DFT results

- LaCuOTe (space group P4/nmm), r2SCAN-optimized structure: r2SCAN with independent particles and HSE06's gap, where absorption reaches 1 per μm calculated E<sub>g</sub>,opt 2.40 eV [experimental value: band gap = 2.31 eV (298 K, bulk sample)]